Compound & Space group & Method & Result \\
\hline
Ag₅TlTe₄ & Immm, no. 71 & r²SCAN+rVV10 & electrons per atom (filled shells, Tl 6s) 1.8; band centre from the Fermi level (filled shells, Tl 6s) -5.22 eV; electrons per atom (filled shells, Tl 6p) 1.4; electrons per atom (filled shells, Ag 4d) 9.9; band centre from the Fermi level (filled shells, Ag 4d) -4.27 eV; electrons per atom (filled shells, Te 5s) 1.8 \\
Sn₂Ti₅As₂ & Cmce, no. 64 & DFT (r2SCAN) & electrons per atom (filled shells, As 4s) 1.5; band centre from the Fermi level (filled shells, As 4s) -12.24 eV; electrons per atom (filled shells, As 4p) 3.8; band centre from the Fermi level (filled shells, As 4p) -4.40 eV \\
FeRh₂Si & P4/mmm, no. 123 & DFT (r2SCAN) & electrons per atom (filled shells, Rh 4d) 8.4; band centre from the Fermi level (filled shells, Rh 4d) -3.39 eV; electrons per atom (filled shells, Fe 3d) 6.5; band centre from the Fermi level (filled shells, Fe 3d) -3.40 eV; electrons per atom (filled shells, Si 3p) 2.7; band centre from the Fermi level (filled shells, Si 3p) -5.49 eV \\
Pd₆NiCr₂ & Fmmm, no. 69 & DFT (r2SCAN) & electrons per atom (filled shells, Cr 3d) 4.8; band centre from the Fermi level (filled shells, Cr 3d) -1.98 eV; electrons per atom (filled shells, Ni 3d) 8.7; band centre from the Fermi level (filled shells, Ni 3d) -1.83 eV; electrons per atom (filled shells, Pd 4d) 9.3; band centre from the Fermi level (filled shells, Pd 4d) -3.00 eV \\
TiCoCuS₄ & Imma, no. 74 & DFT (r2SCAN) & electrons per atom (filled shells, S 3p) 4.7; band centre from the Fermi level (filled shells, S 3p) -4.00 eV \\
Sn₂PdCa & Cmcm, no. 63 & DFT (r2SCAN) & electrons per atom (filled shells, Pd 4d) 9.4; band centre from the Fermi level (filled shells, Pd 4d) -3.60 eV; electrons per atom (filled shells, Sn 5s) 1.6; band centre from the Fermi level (filled shells, Sn 5s) -7.49 eV; electrons per atom (filled shells, Sn 5p) 3.0; band centre from the Fermi level (filled shells, Sn 5p) -3.04 eV \\
MnTbSi & P4/nmm, no. 129 & DFT (r2SCAN) & electrons per atom (filled shells, Tb 5d) 2.2; band centre from the Fermi level (filled shells, Tb 5d) -2.10 eV; electrons per atom (filled shells, Mn 3d) 5.6; band centre from the Fermi level (filled shells, Mn 3d) -3.20 eV; electrons per atom (filled shells, Si 3p) 3.4; band centre from the Fermi level (filled shells, Si 3p) -2.72 eV \\
Mg4ZnGa2 & Cmcm & DFT (r2SCAN) & electrons per atom (filled shells, Zn 3d) 10; band centre from the Fermi level (filled shells, Zn 3d) -7.58 eV; electrons per atom (filled shells, Ga 4s) 1.6; band centre from the Fermi level (filled shells, Ga 4s) -6.21 eV; electrons per atom (filled shells, Ga 4p) 3.1; band centre from the Fermi level (filled shells, Ga 4p) -2.94 eV \\
PbZnCoF6 & P-31c & r²SCAN+U & electrons per atom (filled shells, Co 3d) 7.1; band centre from the valence band top (filled shells, Co 3d) -2.20 eV; electrons per atom (filled shells, F 2p) 5.7; band centre from the valence band top (filled shells, F 2p) -3.98 eV \\
InBa₃Cl₃F₆ & P6₃/m, no. 176 & DFT (r2SCAN) & electrons per atom (filled shells, Cl 3p) 5.8; band centre from the valence band top (filled shells, Cl 3p) -0.58 eV; electrons per atom (filled shells, F 2p) 5.7; band centre from the valence band top (filled shells, F 2p) -2.88 eV \\
Au₅La₆Ge & Immm, no. 71 & DFT (r2SCAN) & electrons per atom (filled shells, Ge 4s) 1.4; band centre from the Fermi level (filled shells, Ge 4s) -8.19 eV; electrons per atom (filled shells, Ge 4p) 3.0; band centre from the Fermi level (filled shells, Ge 4p) -1.76 eV \\
Rh₄AcLa & F4̄3m, no. 216 & DFT (r2SCAN) & electrons per atom (filled shells, Ac 5f) 0.5; band centre from the Fermi level (filled shells, Ac 5f) -2.08 eV; electrons per atom (filled shells, Rh 4d) 8.2; band centre from the Fermi level (filled shells, Rh 4d) -2.25 eV \\
YMn2Al2C & P4/mmm & DFT (r2SCAN) & electrons per atom (filled shells, Y 4d) 2.2; band centre from the Fermi level (filled shells, Y 4d) -2.34 eV; electrons per atom (filled shells, Mn 3d) 5.7; band centre from the Fermi level (filled shells, Mn 3d) -2.66 eV; electrons per atom (filled shells, Al 3p) 2.4; band centre from the Fermi level (filled shells, Al 3p) -2.80 eV \\
Ga₃NiHf₂ & Cm, no. 8 & DFT (r2SCAN) & electrons per atom (filled shells, Ga 4p) 2.4; band centre from the Fermi level (filled shells, Ga 4p) -3.50 eV \\
ordered RbSnSb₀.₅As₀.₅ & P3m1, no. 156 & r²SCAN+rVV10 & electrons per atom (filled shells, As 4p) 3.8; band centre from the valence band top (filled shells, As 4p) -2.60 eV \\
NbTiGeC & P6̄m2, no. 187 & DFT (r2SCAN) & electrons per atom (filled shells, Ge 4p) 2.8; band centre from the Fermi level (filled shells, Ge 4p) -3.39 eV; electrons per atom (filled shells, C 2p) 3.3; band centre from the Fermi level (filled shells, C 2p) -4.23 eV \\